First-principles data

IrCoGa2 (P4/mmm) by LDA -> magnetic moment per formula unit 0.00 μB
Fe5Co (P-3m1) by HSE12s -> magnetic moment per formula unit 16.46 μB
ScRhO3 (P21/c) by r2SCAN -> magnetic moment per formula unit 0.00 μB
Cs2HfCl4F2 (C2/m) by r²SCAN+rVV10 -> magnetic moment per formula unit 0.00 μB
BaFe4As12 (Im-3) by r2SCAN -> magnetic moment per formula unit 0.00 μB
MgCd2MnTe4 (Pnma) by r²SCAN+rVV10 -> magnetic moment per formula unit 0.00 μB
NF3 (R3m) by HSE06+D3 -> magnetic moment per formula unit 0.00 μB
V2NiPd5 (I4/mmm) by PBEsol (remark: another spin order may be lower) -> magnetic moment per formula unit 2.36 μB
B13C2 (R-3m) by PBE -> magnetic moment per formula unit 0.00 μB
RbNaCoBr4 (P21/m) by r²SCAN+U+rVV10 -> magnetic moment per formula unit 0.00 μB
DyIrGe2 (Immm) by r²SCAN+rVV10 (remark: 4f moments left out) -> magnetic moment per formula unit 0.00 μB
NiPd (P-6m2) by PBEsol -> magnetic moment per formula unit 1.04 μB
FeNiGe (Cmcm) by r2SCAN -> magnetic moment per formula unit 0.00 μB
CaNiCuP2 (I-4m2) by r2SCAN -> magnetic moment per formula unit 0.00 μB
Pd14PtCu (Amm2) by r2SCAN -> magnetic moment per formula unit 5.78 μB
HfMn2AsP (P4/nmm) by PBEsol+SOC (remark: another spin order may be lower) -> magnetic moment per formula unit 2.49 μB
Li3LuI6 (P-31m) by r²SCAN+rVV10 -> magnetic moment per formula unit 0.00 μB
FeOCl (Pmmn) by r²SCAN+U+rVV10 -> magnetic moment per formula unit 0.00 μB
KLi4Ag3F12 (Im-3) by r2SCAN -> magnetic moment per formula unit 2.0 μB
Pd2PtNi5 (Cmmm) by mBEEF (remark: another spin order may be lower) -> magnetic moment per formula unit 5.18 μB
U2CAs (R-3m) by r2SCAN -> magnetic moment per formula unit 0.00 μB
KSr3Cu4Cl12 (R32) by r²SCAN+U+rVV10 -> magnetic moment per formula unit 1.0 μB
La3BiO7 (Cmcm) by r2SCAN -> magnetic moment per formula unit 0.00 μB
HgHSO4 (P21/c) by HSE06+D3 -> magnetic moment per formula unit 0.00 μB